## Y2NS in P63/mmc
DFT (r2SCAN) results
convex hull distance ΔE_hull: 28 meV/atom
cohesive energy: 6.08 eV/atom
D(E_F): 0.37 per eV per atom
γ_bare: 3.44 mJ/(mol K²)
mass density: 5.20 g/cm³

## La15Y4In in P4/mmm
DFT (r2SCAN) results
convex hull distance ΔE_hull: 15 meV/atom
cohesive energy: 3.96 eV/atom
D(E_F): 1.02 per eV per atom
γ_bare: 48.2 mJ/(mol K²)
mass density: 5.86 g/cm³

## Y6ZnSb2 in P-62m, hexagonal
r2SCAN+rVV10 results
convex hull distance ΔE_hull: 0.0 meV/atom
cohesive energy: 4.47 eV/atom
D(E_F): 0.38 per eV per atom
γ_bare: 8.10 mJ/(mol K²)
mass density: 5.62 g/cm³
heat of formation with spin-orbit effects included: -0.764 eV/atom

## RbCuPa2S5 in I4/mcm, tetragonal
DFT (r2SCAN) results
convex hull distance ΔE_hull: 46 meV/atom
cohesive energy: 5.20 eV/atom
D(E_F): 0.19 per eV per atom
γ_bare: 4.14 mJ/(mol K²)
mass density: 6.38 g/cm³
heat of formation with spin-orbit effects included: -1.627 eV/atom